Simulation summary

| Crystal | Space group | Theory | Remark | Energy relative to the I-4 order [meV/atom] |
|---|---|---|---|---|
| orthorhombic CdHgZn2S4 | No. 42 | PBEsol+D3(BJ) | doubtful: it includes the strain energy of another functional's geometry | 12.69 |